* Mg$_{30}$ZnMnO$_{32}$ (P4/mmm): r²SCAN+U effective density of states in the valence band at 300 K 1.9e+20 per cm³, energy offset ΔE to the next same-spin valence band 0.06 eV, depth of the opposite-spin valence-band top below the VBM 1.81 eV
* CsPuO$_{4}$ (P2$_{1}$/c): r²SCAN effective density of states in the valence band at 300 K 5.1e+20 per cm³, energy offset ΔE to the next same-spin valence band 0.00 eV, depth of the opposite-spin valence-band top below the VBM 0.01 eV
* Rb$_{2}$NpPuSe$_{4}$ (P2/m): r²SCAN+rVV10 effective density of states in the valence band at 300 K 3.1e+19 per cm³, energy offset ΔE to the next same-spin valence band 0.30 eV, depth of the opposite-spin valence-band top below the VBM 1.74 eV
* Li$_{6}$MnFe$_{2}$O$_{6}$ (C2/m): r²SCAN+U effective density of states in the valence band at 300 K 1.3e+21 per cm³, energy offset ΔE to the next same-spin valence band 0.00 eV, depth of the opposite-spin valence-band top below the VBM 0.82 eV
* RbCeCr2O8 (C2/m): r²SCAN+U effective density of states in the valence band at 300 K 6.6e+20 per cm³, energy offset ΔE to the next same-spin valence band 2.71 eV, depth of the opposite-spin valence-band top below the VBM 2.74 eV
* Fr2RbYbCl6 (Fm-3m): r²SCAN+rVV10 effective density of states in the valence band at 300 K 2.9e+20 per cm³, energy offset ΔE to the next same-spin valence band 0.00 eV, depth of the opposite-spin valence-band top below the VBM 0.16 eV
* NiMn$_{2}$O$_{6}$ (P-31m): r²SCAN+U+rVV10 effective density of states in the valence band at 300 K 6.7e+20 per cm³, energy offset ΔE to the next same-spin valence band 0.01 eV, depth of the opposite-spin valence-band top below the VBM 0.20 eV
* RbCuVCl6 (C2): r²SCAN+U+rVV10 effective density of states in the valence band at 300 K 5.8e+20 per cm³, energy offset ΔE to the next same-spin valence band 0.01 eV, depth of the opposite-spin valence-band top below the VBM 0.36 eV
* Na2LaPuS4 (P2/m): r²SCAN effective density of states in the valence band at 300 K 2.2e+20 per cm³, energy offset ΔE to the next same-spin valence band 0.00 eV, depth of the opposite-spin valence-band top below the VBM 1.57 eV
* KZnPuS3 (Cmcm): r²SCAN+rVV10 effective density of states in the valence band at 300 K 7.6e+19 per cm³, energy offset ΔE to the next same-spin valence band 0.08 eV, depth of the opposite-spin valence-band top below the VBM 1.75 eV
* KRaAmWO6 (F-43m): r²SCAN effective density of states in the valence band at 300 K 2.1e+20 per cm³, energy offset ΔE to the next same-spin valence band 0.00 eV, depth of the opposite-spin valence-band top below the VBM 2.20 eV
* Li$_{2}$CrTiO$_{4}$ (Pnma): r²SCAN+U effective density of states in the valence band at 300 K 2.5e+20 per cm³, energy offset ΔE to the next same-spin valence band 0.00 eV, depth of the opposite-spin valence-band top below the VBM 1.57 eV
* PdP3O9 (P-1): r²SCAN effective density of states in the valence band at 300 K 5.8e+20 per cm³, energy offset ΔE to the next same-spin valence band 0.07 eV, depth of the opposite-spin valence-band top below the VBM 0.71 eV
* Na$_{2}$PuO$_{4}$ (Pbam): r²SCAN effective density of states in the valence band at 300 K 7.8e+20 per cm³, energy offset ΔE to the next same-spin valence band 0.00 eV, depth of the opposite-spin valence-band top below the VBM 0.78 eV
* BaV$_{4}$O$_{8}$ (C2/m): r²SCAN+U effective density of states in the valence band at 300 K 6.9e+19 per cm³, energy offset ΔE to the next same-spin valence band 0.26 eV, depth of the opposite-spin valence-band top below the VBM 2.43 eV
* Tl$_{2}$HgUI$_{6}$ (P1): r²SCAN+U effective density of states in the valence band at 300 K 2.3e+20 per cm³, energy offset ΔE to the next same-spin valence band 0.02 eV, depth of the opposite-spin valence-band top below the VBM 0.09 eV
* HgMoCl$_{5}$ (P-1): r²SCAN+U+rVV10 effective density of states in the valence band at 300 K 1.1e+20 per cm³, energy offset ΔE to the next same-spin valence band 0.09 eV, depth of the opposite-spin valence-band top below the VBM 0.03 eV
* Pu$_{2}$Br$_{3}$F$_{2}$ (C2/m): r²SCAN+rVV10 effective density of states in the valence band at 300 K 1.7e+21 per cm³, energy offset ΔE to the next same-spin valence band 0.26 eV
* Pb$_{4}$Eu$_{3}$BiO$_{14}$ (R-3m): r²SCAN effective density of states in the valence band at 300 K 4.3e+19 per cm³, energy offset ΔE to the next same-spin valence band 0.05 eV, depth of the opposite-spin valence-band top below the VBM 0.28 eV
* Pu$_{2}$I$_{2}$Cl$_{3}$ (C2/m): r²SCAN+rVV10 effective density of states in the valence band at 300 K 1.4e+21 per cm³, energy offset ΔE to the next same-spin valence band 0.00 eV, depth of the opposite-spin valence-band top below the VBM 2.06 eV
* CsGaNpBr6 (P312): r²SCAN+rVV10 effective density of states in the valence band at 300 K 1.6e+20 per cm³, energy offset ΔE to the next same-spin valence band 0.58 eV, depth of the opposite-spin valence-band top below the VBM 0.13 eV
* Mn2P5O16 (P2/c): r²SCAN+U effective density of states in the valence band at 300 K 2.5e+20 per cm³, energy offset ΔE to the next same-spin valence band 0.00 eV, depth of the opposite-spin valence-band top below the VBM 1.61 eV